First-principles data

Within LDA, SnYAs2 in P4/mmm (remark: doubtful) is found to have an electronic density of states near the Fermi level (within about 0.4 eV) of 0.331 states/eV per atom. Within HSE06+D3(BJ), InSbSe4 in P1 is found to have an electronic density of states near the Fermi level (within about 0.4 eV) of 0.286 states/eV per atom. W substituting for Sc in ScZrN2 in P4/mmm (10% W) was studied in r2SCAN, where its electronic density of states near the Fermi level (within about 0.4 eV) equals 0.246 states/eV per atom. ScCoP in Pnma was studied in optB88-vdW, where its electronic density of states near the Fermi level (within about 0.4 eV) equals 0.707 states/eV per atom. TiPt4Si3 in Cmm2 was studied in SOGGA (remark: doubtful: the cells may differ in a second way, such as a distortion that only some of them made, so their differences needn't come from the stated change), where its electronic density of states near the Fermi level (within about 0.4 eV) equals 0.431 states/eV per atom. Within optB88-vdW, Zn2CaSiGe in Cmcm is found to have an electronic density of states near the Fermi level (within about 0.4 eV) of 0.252 states/eV per atom. Within mTASK, NpLi3S4 in Fmmm is found to have an electronic density of states near the Fermi level (within about 0.4 eV) of 0.239 states/eV per atom, a spin polarisation near the Fermi level of 99.98 % and a largest atomic spin magnetic moment of 2.897 μB. Within r2SCAN, an In_Sc center (8-fold site) in Sc5Ge3 in P63/mcm (1 in 20) is found to have an electronic density of states near the Fermi level (within about 0.4 eV) of 0.567 states/eV per atom. Cu3CrTe4 in P-43m was studied in MS-B86bl, where its electronic density of states near the Fermi level (within about 0.4 eV) equals 0.479 states/eV per atom, its spin polarisation near the Fermi level equals 25.52 % and its largest atomic spin magnetic moment equals 2.196 μB. P substituting for C in Mn2ZnC in R-3m (1 in 7) was studied in PBEsol, where its electronic density of states near the Fermi level (within about 0.4 eV) equals 0.639 states/eV per atom, its spin polarisation near the Fermi level equals -6.89 % and its largest atomic spin magnetic moment equals 1.923 μB. Cu5Al4 in I4/mmm was studied in r2SCAN, where its electronic density of states near the Fermi level (within about 0.4 eV) equals 0.284 states/eV per atom. Within HSE06+D3(BJ), SnNbS3Se in P3m1 is found to have an electronic density of states near the Fermi level (within about 0.4 eV) of 0.285 states/eV per atom. An Al_B center in tetragonal diiron boride (1 in 8) was studied in HSE06, where its electronic density of states near the Fermi level (within about 0.4 eV) equals 0.296 states/eV per atom, its spin polarisation near the Fermi level equals -20.48 % and its largest atomic spin magnetic moment equals 2.931 μB. Al3Rh4Ir2Ge3 in Pmmm was studied in r2SCAN, where its electronic density of states near the Fermi level (within about 0.4 eV) equals 0.326 states/eV per atom. Ga3Ni3Ru2FeMn3 in Imm2 was studied in PBEsol, where its electronic density of states near the Fermi level (within about 0.4 eV) equals 0.684 states/eV per atom, its spin polarisation near the Fermi level equals 47.86 %, its arithmetic mean of the Voigt and Reuss shear moduli equals 89.39 GPa, its polycrystalline Young's modulus (Hill) equals 234.9 GPa, its maximum zone-centre vibrational frequency of the computational cell equals 276.3 cm-1 and its largest atomic spin magnetic moment equals 2.965 μB. A neutral Ga_Ir center in ordered FeIr2Ga0.5Al0.5 in P4/mmm (32-atom cell) was studied in PBEsol, where its electronic density of states near the Fermi level (within about 0.4 eV) equals 0.823 states/eV per atom, its spin polarisation near the Fermi level equals -59.14 %, its net spin magnetisation per cell equals 31.57 μB and its largest atomic spin magnetic moment equals 3.080 μB.